First-principles data

- calcium metagermanate (#88): G0W0 with the Bethe-Salpeter equation (from r²SCAN) (remark: estimated for the indirect exciton, with the direct one at 5.26 eV) calculated G0W0+BSE optical gap 5.16 eV
- BaCu2O2 (I41/amd): DFT-r2SCAN valence-band separation E_v1 − E_v2 0.07 eV
- Co1 Hf4 Ni1 (#97): DFT-r2SCAN shortest Hf–Co bond length 2.70 Å, shortest Hf–Ni bond length 2.70 Å
- B1 K1 P2 Rb2 (#15): r²SCAN+rVV10 EFG V_zz (P) -2.12 ×10²¹ V/m², phosphorus electric field gradient (EFG) asymmetry parameter 0.27
- F1 K3 S1 (#221): TM lowest photon energy hν with α ≥ 10 μm⁻¹ 3.658 eV, reflectance at 589 nm 10.91 %, RI at 589 nm 1.986, Im(ñ) at 589 nm 0.000, RI at 193 nm 1.210, Im(ñ) at 193 nm 1.175
- CuPd (110)/rock salt-type VC (110) interface: r²SCAN+rVV10 film–substrate separation 1.83 Å
- AuAsOS (P21), S on As's site, site 2a at 0.03 0.75 0.59: r²SCAN with HSE06 band edges no-phonon line energy for electron trapping by the defect in charge state +1 1.44 eV, classical ΔE_b for nonradiative electron capture at charge +1 0.08 eV
- CoV2O6·2H2O (Pnma): DFT-HSE06 calculated energy band gap 3.24 eV
- Y4PtZn (F-43m): DFT-r2SCAN EFG V_zz (Zn) 1.62 ×10²¹ V/m², zinc electric field gradient (EFG) asymmetry parameter 0.00, modulus of the zinc nuclear quadrupole coupling e²Qq/h 4.79 MHz, highest nuclear quadrupole resonance frequency of zinc 1.44 MHz
- amorphous Fe80P13Ta7: DFT-r2SCAN (remark: a learned potential made the glass) material density 8.268 g/cm3, average atomic coordination 12.46, mean nearest-neighbour bond distance 2.605 Å, E_form -0.039 eV per atom
- Pd3 Sc4 Zn2 (#12): DFT-r2SCAN bulk elastic modulus 92 GPa
- CuNiAuO4 (Imma): r²SCAN+U formation energy per atom -0.55 eV per atom